Computed values

r2SCAN+D3(BJ) gives trigonal HfTi₂Te₆ in P3̄1m, #162 a conventional cell volume of 254.0 Å³, a number of atoms in the cell of 9 and a volume per atom of 28.23 Å³.
r2SCAN gives rhombohedral Zr₇N₈ in R3̄m, #166 a cell volume V (hexagonal axes) of 550.4 Å³ and a number of atoms in the cell of 45.
r2SCAN+rVV10 gives LuCCl in C2/m a unit-cell volume (12 atoms) of 220.1 Å³.
LDA gives tetragonal Sr₃AsIBr₂ in P4/mmm, #123 a volume of the unit cell of 239.2 Å³, a number of formula units Z of 1 and a volume per atom of 34.17 Å³.
SevenNet-0 (machine-learned potential) predicts that monoclinic Ti₂Pd₅ in C2/c, #15 has a cell volume V (28 atoms) of 433.3 Å³ and a volume per atom of 15.47 Å³.
PBEsol predicts that cubic Sr₄SeO₃ in Pm3̄m, #221 has a unit cell volume of 167.1 Å³, a number of atoms in the cell of 8 and a volume per atom of 20.89 Å³.
rigid-ion Morse (force field) predicts that orthorhombic Sn₂SiGeO₈ in Immm, #71 has a unit cell volume of 248.6 Å³, a number of atoms in the cell of 24 and a volume per atom of 10.36 Å³.
HSE06 predicts that Mo2AlRh in I4/mmm has a unit cell volume of 115.7 Å³, a number of atoms in the cell of 8 and a volume per atom of 14.46 Å³.